Formula  Symmetry  Case  Theory  Result  expt.
CuIrTaO6  Pc  -  r2SCAN+U  E above hull 71 meV atom⁻¹; density 8.96 g/cm^3; formation energy with SOC -1.728 eV atom⁻¹  -
In4Se3S2  C2/m  Zn_In defect (next to 3 S and 3 Se), 1 in 12  PBEsol  DOS near EF (about ±0.4 eV) 0.217 states/eV per atom  -
Ba2BiV3O11  P2_1/c  -  r²SCAN  enthalpy of formation -2.72 eV atom⁻¹  -
RaCe2CoS5  I4/mcm  -  r²SCAN  Ce spin moment magnitude (with SOC) 0.95 μ_B; Co spin moment magnitude (with SOC) 2.25 μ_B  -
BaIrF6 (barium hexafluoroiridate(IV))  R-3  (14-50) facet, outermost layer F (out of BaIrF2), subsurface half a plane of F, half a plane of F, BaIrF (out of BaIrF2) and 2 F, from the bulk band edges  HSE06  surface electron affinity 6.25 eV  -
sodium sulphate-V  -  -  B3LYP  enthalpy of formation -1.90 eV atom⁻¹  formation enthalpy = -328.3 kcal/mol (298 K)
NaCuMgF6  P312  -  r²SCAN  enthalpy of formation -2.72 eV atom⁻¹  -
BaNiZr2N4  Cmcm  -  r²SCAN  PDOS(EF) of barium 5d orbitals per eV per atom of Ba 0.033; PDOS(EF) of nickel 3d orbitals per eV per atom of Ni 0.47; PDOS(EF) of zirconium 4d orbitals per eV per atom of Zr 0.045; PDOS(EF) of nitrogen 2p orbitals per eV per atom of N 0.091  -
CaCO3 (calcium carbonate)  P321  -  r2SCAN+SOC  valence-band spin splitting 0.00 meV; CB spin splitting 0.00 meV  -
Co3Si  Fm-3m  -  LDA  net magnetization 0.86 μB/atom  -
TaAgGa2  P4/mmm  -  OFR2  volume per atom 15.8 Å3/atom  -
Ta8W2Ru  C2/m  -  r²SCAN  density of states at the Fermi level with spin-orbit coupling 0.77 per eV per atom; atomization energy per atom with SOC 7.57 eV atom⁻¹  -
cubic PtP2(110) on cubic TbNiSb(110)  -  -  r2SCAN+rVV10  work of separation W_sep 2.26 J/m²; closest atomic contact across the interface 2.10 Å; dipole-induced potential shift at the interface 1.38 eV  -
V2O5  Cmcm  -  r2SCAN+rVV10 shifted to the HSE06 gap  static refractive index n(0) 2.10; high-frequency dielectric constant ε∞ 4.42; index of refraction at 589 nm 2.19; long-wavelength Δn 0.066; birefringence at 589 nm 0.073; Abbe number 17  V2O5 (Pmmn): refractive index = 2.42, electronic permittivity = 4
HfSnS2Se2  Pm  -  BEEF-vdW  volume per atom 27.2 Å3/atom  -
Rb3LaCl6  R-3  -  r2SCAN+rVV10  centre of gravity of the occupied Cl 3p states with respect to the top of the valence band -0.56 eV  -
MnRhBi3  Cmmm  (130) surface, ending in Bi over Mn, Bi and Rh and, on the other side, ending in Bi over Bi and Rh  r2SCAN+rVV10  mean surface excess energy per unit area 0.55 J/m²; average isotropic surface stress (positive = tensile) 0.3 N/m  -
RbSiH3 (rubidium silanide)  P2_1/m  -  r²SCAN  elastic constant C46 0.8 GPa  -
TaRh  Pmma  (100) surface, 13.6 Å film  SevenNet-0 (machine-learned potential)  surface energy σ 1.71 J/m²  -
HfO (hafnium monoxide)  P-62m  -3% uniaxial strain along [11-20]  HSE06  theoretical band-gap energy 0.53 eV  -
PdRhF6  R-3  -  r2SCAN shifted to the HSE06 gap  static refractive index n(0) 2.65; high-frequency dielectric constant ε∞ 7.03; index of refraction at 589 nm 2.54; long-wavelength Δn 0.814; birefringence at 589 nm 1.501; direct absorption edge (α = 1 μm⁻¹) 1.60 eV  -
SrIrGe2  R-3m  +0.75% biaxial strain in the (0001) plane  HSE06  DOS near EF (about ±0.2 eV) 0.527 states/eV per atom; mean carrier speed at the Fermi energy 4.752 10⁵ m/s; ΔE vs. the undeformed cell 1.751 meV atom⁻¹; direction-averaged in-plane stress σip (positive for tension) 1.555 GPa  -
Ba4Zn5Al  I4mm  -  r²SCAN  first-neighbor distance r(Zn–Al) 2.60 Å; closest Zn–Zn contact distance 2.61 Å; first-neighbor distance r(Ba–Zn) 3.26 Å  -
MgO  Fm-3m  -  HSE06  theoretical band-gap energy 6.56 eV  band gap = 7.8 eV (rock-salt, approximate)